Computed values

hexagonal LaI<sub>2</sub>F [P6<sub>3</sub>/mmc] by r2SCAN+D4 => crystallographic density D<sub>x</sub> 5.38 g/cm3, signed distance to the hull of all other phases (positive above) -28 meV per atom
chalcopyrite zinc silicon diarsenide by PET-OMAD-S (machine-learned potential) => bulk modulus K 71 GPa